{"compound": "BaPtAl", "space_group": "P4/nmm", "method": "r2SCAN+rVV10", "colour CIELAB (L*)": 82, "colour CIELAB (a*)": -1, "colour CIELAB (b*)": 15, "colour CIELAB (C*)": 15}
{"compound": "tetragonal Cu₁₅Al₄Ge", "space_group": "P4/mmm", "method": "r2SCAN", "colour CIELAB (L*)": 81, "colour CIELAB (a*)": 15, "colour CIELAB (b*)": 10, "colour CIELAB (C*)": 18}
{"compound": "TiNiIr", "space_group": "P63/mmc", "method": "r2SCAN", "colour CIELAB (L*)": 79, "colour CIELAB (a*)": -2, "colour CIELAB (b*)": -4, "colour CIELAB (C*)": 5}
{"compound": "orthorhombic Hf₄IrCu", "space_group": "Cmmm", "method": "r2SCAN", "colour CIELAB (L*)": 79, "colour CIELAB (a*)": -1, "colour CIELAB (b*)": 0.00, "colour CIELAB (C*)": 1}
{"compound": "orthorhombic In₇Ga₅", "space_group": "Pmm2", "method": "r2SCAN", "colour CIELAB (L*)": 96, "colour CIELAB (a*)": 0.00, "colour CIELAB (b*)": 0.00, "colour CIELAB (C*)": 0.00}
{"compound": "hexagonal CeIr₃B₂", "space_group": "P6/mmm", "method": "r2SCAN", "colour CIELAB (L*)": 78, "colour CIELAB (a*)": 1, "colour CIELAB (b*)": 3}
{"compound": "trigonal Y₂Rh₃PtIn₂", "space_group": "P3m1", "method": "r2SCAN", "colour CIELAB (L*)": 80, "colour CIELAB (a*)": 0.00, "colour CIELAB (b*)": 5, "colour CIELAB (C*)": 5}
{"compound": "hexagonal LuPtP", "space_group": "P6̄m2", "method": "r2SCAN", "colour CIELAB (L*)": 72, "colour CIELAB (a*)": 1, "colour CIELAB (b*)": 6, "colour CIELAB (C*)": 6}
{"compound": "orthorhombic Au₄In", "space_group": "Imma", "method": "r2SCAN", "colour CIELAB (L*)": 87, "colour CIELAB (a*)": 1, "colour CIELAB (b*)": 3, "colour CIELAB (C*)": 4}
{"compound": "monoclinic Pt₈ZnB₂", "space_group": "C2/m", "method": "r2SCAN", "colour CIELAB (L*)": 80, "colour CIELAB (a*)": 0.00, "colour CIELAB (b*)": 7, "colour CIELAB (C*)": 7}
{"compound": "Ca2HfNbN4", "space_group": "P2/m", "method": "r2SCAN", "colour CIELAB (L*)": 52, "colour CIELAB (a*)": -4, "colour CIELAB (b*)": -16, "colour CIELAB (C*)": 17}
{"compound": "LaRuIn2", "space_group": "Cmcm", "method": "r2SCAN", "colour CIELAB (L*)": 74, "colour CIELAB (a*)": 0.00, "colour CIELAB (b*)": 0.00, "colour CIELAB (C*)": 0.00}
{"compound": "PaPuP2", "space_group": "R-3m", "method": "r2SCAN", "colour CIELAB (L*)": 67, "colour CIELAB (a*)": 10, "colour CIELAB (b*)": -1, "colour CIELAB (C*)": 10}
{"compound": "hexagonal YIr₃Cu₂", "space_group": "P6/mmm", "method": "r2SCAN", "colour CIELAB (L*)": 84, "colour CIELAB (a*)": 1, "colour CIELAB (b*)": 6, "colour CIELAB (C*)": 6}
{"compound": "tetragonal Cr₂Ni₉Sb", "space_group": "P4/mmm", "method": "r2SCAN", "colour CIELAB (L*)": 84, "colour CIELAB (a*)": -1, "colour CIELAB (b*)": 4, "colour CIELAB (C*)": 4}
{"compound": "cubic ErPdCu₄", "space_group": "F4̄3m", "method": "r2SCAN", "colour CIELAB (L*)": 76, "colour CIELAB (a*)": 4, "colour CIELAB (b*)": -6, "colour CIELAB (C*)": 7}
{"compound": "orthorhombic CoPt₃", "space_group": "Cmmm", "method": "r2SCAN", "colour CIELAB (L*)": 87, "colour CIELAB (a*)": 0.00, "colour CIELAB (b*)": 3, "colour CIELAB (C*)": 4}
{"compound": "Mg3Ag4In", "space_group": "R-3m", "method": "r2SCAN", "colour CIELAB (L*)": 85, "colour CIELAB (a*)": -2, "colour CIELAB (b*)": -8, "colour CIELAB (C*)": 8}
{"compound": "cubic ZnIn₅Se₈", "space_group": "F4̄3m", "method": "r2SCAN+rVV10", "colour CIELAB (L*)": 57, "colour CIELAB (a*)": -1, "colour CIELAB (b*)": -8, "colour CIELAB (C*)": 8}
{"compound": "tetragonal Sc₃Pt₁₂Al", "space_group": "P4/mmm", "method": "r2SCAN", "colour CIELAB (L*)": 81, "colour CIELAB (a*)": -2, "colour CIELAB (b*)": -4, "colour CIELAB (C*)": 4}
{"compound": "tetragonal La₂NiRhBi₄", "space_group": "P4̄m2", "method": "r2SCAN+rVV10", "colour CIELAB (L*)": 75, "colour CIELAB (a*)": 0.00, "colour CIELAB (b*)": 8, "colour CIELAB (C*)": 8}
{"compound": "tetragonal LaPd₂ZnAl", "space_group": "I4̄m2", "method": "r2SCAN", "colour CIELAB (L*)": 81, "colour CIELAB (a*)": 1, "colour CIELAB (b*)": 12, "colour CIELAB (C*)": 12}
{"compound": "Co3Ga", "space_group": "P63/mmc", "method": "r2SCAN", "colour CIELAB (L*)": 84, "colour CIELAB (a*)": -1, "colour CIELAB (b*)": 7, "colour CIELAB (C*)": 7}
{"compound": "tetragonal Sc₂Pt₄ZnSi₃", "space_group": "P4̄m2", "method": "r2SCAN", "colour CIELAB (L*)": 74, "colour CIELAB (a*)": 2, "colour CIELAB (b*)": 4, "colour CIELAB (C*)": 5}
{"compound": "rhombohedral BaMg₂Zn₂Ge₂", "space_group": "R3̄m", "method": "r2SCAN", "colour CIELAB (L*)": 77, "colour CIELAB (a*)": 2, "colour CIELAB (b*)": -5, "colour CIELAB (C*)": 5}
{"compound": "tetragonal Sc₂RhIn₈", "space_group": "P4/mmm", "method": "r2SCAN", "colour CIELAB (L*)": 84, "colour CIELAB (a*)": -1, "colour CIELAB (b*)": 4, "colour CIELAB (C*)": 4}
{"compound": "orthorhombic DyPd₂Ga", "space_group": "Pnma", "method": "r2SCAN", "colour CIELAB (L*)": 77, "colour CIELAB (a*)": 3, "colour CIELAB (b*)": 2, "colour CIELAB (C*)": 4}
{"compound": "tetragonal Cr₂CoRh", "space_group": "I4/mmm", "method": "r2SCAN", "colour CIELAB (L*)": 81, "colour CIELAB (a*)": 1, "colour CIELAB (b*)": -2, "colour CIELAB (C*)": 2}
{"compound": "Pt3BBi", "space_group": "C2/m", "method": "r2SCAN", "colour CIELAB (L*)": 81, "colour CIELAB (a*)": -1, "colour CIELAB (b*)": 4, "colour CIELAB (C*)": 4}
{"compound": "orthorhombic ScCo₂AlC", "space_group": "Cmcm", "method": "r2SCAN", "colour CIELAB (L*)": 76, "colour CIELAB (a*)": -2, "colour CIELAB (b*)": 3, "colour CIELAB (C*)": 4}
{"compound": "monoclinic ScTi₂NbN₄", "space_group": "P2/m", "method": "r2SCAN", "colour CIELAB (L*)": 88, "colour CIELAB (a*)": -6, "colour CIELAB (b*)": 46, "colour CIELAB (C*)": 47}
{"compound": "trigonal Nb₆Mo₂Ga", "space_group": "P3̄m1", "method": "r2SCAN", "colour CIELAB (L*)": 82, "colour CIELAB (a*)": 2, "colour CIELAB (b*)": 5, "colour CIELAB (C*)": 5}